According to DFT-PBE, Co2EuSi2 [I4/mmm, no. 139] has a volume of the unit cell (10 atoms) of 153.8 Å³.
At the DFT-PBEsol level, Cu2CdGeSe2S2 [P1] shows a volume of the unit cell (Z = 1) of 167.8 Å³ and a volume per atom of 20.98 Å³.
According to DFT-PBEsol, Cd3HgSeS3 [Imm2] has a volume of the unit cell of 826.1 Å³ and a number of formula units Z of 4.
At the MS0 level, PdSrBr6 [R-3, no. 148] shows a volume of the unit cell (hexagonal axes, Z = 3) of 752.2 Å³.